Calculated properties

BeZnTe2 [I-42d] by DFT-HSE06 => formation energy per atom -0.54 eV atom⁻¹
Zr6InC [R-3] by DFT-r2SCAN => formation energy per atom -0.35 eV atom⁻¹
Zn3BN3 [P6_3/m] by DFT-r2SCAN => formation energy per atom -0.38 eV atom⁻¹
KCu2Cl3 [Immm] by r2SCAN+rVV10 => formation energy per atom -1.12 eV atom⁻¹